Simulation summary

Task: estimate the r2SCAN result for tetragonal Mo3B2 (P4/mbm).
Answer: formation energy from the elements -0.40 eV per atom

Task: estimate the r2SCAN result for the (0001) surface of YCuS2 (P63/mmc) (remark: may be polar).
Answer: surface energy 1.61 J m⁻²

Task: estimate the r²SCAN+rVV10 result for AlSiON glass (20.8 at.% Al, 20.8 at.% Si, 29.2 at.% O and 29.2 at.% N) (remark: a learned potential made the glass).
Answer: phonon heat capacity C_v(500 K) in the harmonic approximation 0.984 kJ/(kg K) and phonon heat capacity C_v(600 K) in the harmonic approximation 1.05 kJ/(kg K)

Q: What does r²SCAN + SOC give for K2Cd3Br8 (C2/m)?
A: The energy separation of the spin-split valence bands is 0.00 meV, the k-linear spin-splitting coefficient of the valence band is 0.00 eV Å, the conduction-band spin splitting is 0.00 meV and the conduction band spin splitting parameter α_c is 0.00 eV Å.

Q: What does PBEsol give for δ′-NbN (biaxial ε_∥ = +1%, (11-20) plane)?
A: The lowest Γ-point phonon frequency excluding acoustic modes (imaginary reported as negative) is 169.9 1/cm.

Task: estimate the r2SCAN result for hexagonal Zr5Pb3Se (P6_3/mcm).
Answer: perceptual lightness L* 73, CIELAB a* 3, CIELAB b* (+ yellow, − blue) -1 and CIELAB chroma C* 3

Q: What does HSE06 + SOC give for holes in orthorhombic TeF4 (P2_12_12_1)?
A: The absolute Seebeck coefficient S(T = 300 K) at doping level N = 1e+18 cm⁻³ is 639 μV/K, the absolute Seebeck coefficient S(T = 300 K) at doping level N = 1e+19 cm⁻³ is 441 μV/K, the absolute Seebeck coefficient S(T = 300 K) at doping level N = 1e+20 cm⁻³ is 250 μV/K and the absolute Seebeck coefficient S(T = 300 K) at doping level N = 1e+21 cm⁻³ is 96 μV/K.

Q: What does r2SCAN give for orthorhombic Fe3Ni(110) surface (Cmmm)?
A: The surface energy is 2.54 J m⁻².